DFT results

| Formula | Symmetry | Method | Result |
|---|---|---|---|
| orthorhombic MgNiGe | Pnma, no. 62 | r2SCAN | unscreened plasma energy ħω_pl 4.6 eV; rms Fermi velocity 0.56 ×10⁶ m/s; spin-summed density of states at the Fermi energy 0.38 per eV per atom; λ 0.35; transport electron-phonon coupling constant 0.33; phonon energy at 50% of the integrated transport EPC strength λtr 14 meV |
| hexagonal Li₂IrSi₃ | P6₃/mmc, no. 194 | PBEsol with spin–orbit coupling | unscreened plasma energy ħω_pl 3.9 eV; rms Fermi velocity 0.55 ×10⁶ m/s; Allen–Dynes logarithmically averaged phonon energy 24 meV; Allen–Dynes root-mean-square phonon frequency ω2 30 meV; λ⟨(ħω)²⟩ 460 meV²; phonon energy at which the cumulative electron-phonon coupling λ(ω) reaches half its total 25 meV |
| tetragonal TbAu₂Al₂ | P4/nmm, no. 129 | r2SCAN | Drude plasma frequency in the a direction 6.0 eV; plasma energy along the c axis 4.7 eV |
| rhombohedral Ca₂Pt₃Zn | R3̄m, no. 166 | r2SCAN | unscreened plasma energy ħω_pl 4.0 eV; rms Fermi velocity 0.61 ×10⁶ m/s; Allen–Dynes logarithmically averaged phonon energy 12 meV; Allen–Dynes root-mean-square phonon frequency ω2 14 meV; λ⟨(ħω)²⟩ 41 meV²; phonon energy at which the cumulative electron-phonon coupling λ(ω) reaches half its total 12 meV |
| hexagonal InTi₄N₂S | P6̄m2, no. 187 | r2SCAN | unscreened plasma energy ħω_pl 3.6 eV; rms Fermi velocity 0.36 ×10⁶ m/s; spin-summed density of states at the Fermi energy 0.51 per eV per atom; λ 0.42; transport electron-phonon coupling constant 0.43; phonon energy at 50% of the integrated transport EPC strength λtr 31 meV |
| hexagonal Y₃Ir₂In₃ | P6̄2m, no. 189 | r2SCAN | unscreened plasma energy ħω_pl 3.9 eV; rms Fermi velocity 0.48 ×10⁶ m/s; spin-summed density of states at the Fermi energy 0.58 per eV per atom; λ 0.65; transport electron-phonon coupling constant 0.76; phonon energy at 50% of the integrated transport EPC strength λtr 8.5 meV |
| orthorhombic AuSn | Pnma, no. 62 | r2SCAN | unscreened plasma energy ħω_pl 7.8 eV; rms Fermi velocity 1.12 ×10⁶ m/s; Allen–Dynes logarithmically averaged phonon energy 7.1 meV; Allen–Dynes root-mean-square phonon frequency ω2 9.0 meV; λ⟨(ħω)²⟩ 62 meV²; phonon energy at which the cumulative electron-phonon coupling λ(ω) reaches half its total 6.8 meV |
| orthorhombic Y₃SiTe₂ | Immm, no. 71 | r2SCAN | Drude plasma frequency in the a direction 3.7 eV; plasma frequency along the b axis 4.0 eV; plasma energy along the c axis 3.2 eV |
| tetragonal ErNi₄As₂ | P4₂/mnm, no. 136 | r2SCAN | Drude plasma frequency in the a direction 2.4 eV; plasma energy along the c axis 3.7 eV |
| ThTc2 | P63/mmc | PBEsol with spin–orbit coupling | Drude plasma frequency in the a direction 4.0 eV; plasma energy along the c axis 2.1 eV |